Calculations on O10 Rh3 V2 [P2_1/c, No. 14] with r2SCAN+DMFT at 600 K, paramagnetic yield an effective mass enhancement from dynamical mean-field theory of 1.20, a Sommerfeld constant per formula unit calculated within DMFT of 42.0 mJ/(mol K²), a maximum DMFT instantaneous local moment √⟨m_z²⟩ of 1.45 μ_B, a largest long-lived local moment of the paramagnet along a single axis from dynamical mean-field theory of 0.20 μ_B and a DMFT-calculated electronic gap of the paramagnet of 0.0 eV.